First-principles data

| formula | symmetry | theory | calculated lowest direct bandgap including spin-orbit interaction [eV] |
|---|---|---|---|
| HgTcO4Cl | C2/m | r2SCAN+rVV10 | 2.93 |
| CsTl5Br6 | C2/m | r2SCAN+rVV10 | 2.61 |
| Re4Ge7 | P-4c2 | r2SCAN meta-GGA | 0.82 |
| Tl2Ag2PtO6 | C2/m | r2SCAN meta-GGA | 0.64 |
| RaMg2Sb2 | P-3m1 | r2SCAN+rVV10 | 1.59 |
| Ac2Ti2O7 | Cmc21 | r2SCAN meta-GGA | 3.26 |
| C4H8Br4O2Sn | Pbcn | r2SCAN+rVV10 | 2.45 |
| Ac2O2(CO3) | Cmcm | r2SCAN meta-GGA | 4.36 |